First-principles data

dielectric-dependent PBE0 gives the InAlAs2/a-Al0.9Er0.1O1.5 interface (remark: a learned potential made the glass; this method failed its lab check; 4f levels left out) a calculated insulator bandgap E_g of 7.150 eV.